Simulation summary

Task: estimate the r2SCAN result for Zr4Zn2In5 (space group P2/m).
Answer: stiffness matrix element C11 175 GPa, stiffness matrix element C12 56.0 GPa, stiffness matrix element C13 61.5 GPa, stiffness matrix element C22 156 GPa, stiffness matrix element C23 74.1 GPa and stiffness matrix element C33 168 GPa

Q: What does r2SCAN give for CrRh4Pt (space group Pmmm)?
A: The stiffness matrix element C44 is 165 GPa, the stiffness matrix element C55 is 100 GPa and the stiffness matrix element C66 is 171 GPa.

Task: estimate the r2SCAN result for BaPdPtAl (space group No. 160).
Answer: stiffness matrix element C11 112 GPa, stiffness matrix element C12 49.7 GPa, stiffness matrix element C13 42.9 GPa, stiffness matrix element C33 92.0 GPa, stiffness matrix element C44 20.3 GPa and stiffness matrix element C14 0.9 GPa

Task: estimate the r2SCAN result for Ti3Ni4In (space group No. 123).
Answer: stiffness matrix element C11 255 GPa, stiffness matrix element C12 112 GPa, stiffness matrix element C13 133 GPa, stiffness matrix element C33 200 GPa, stiffness matrix element C44 53.3 GPa and stiffness matrix element C66 33.6 GPa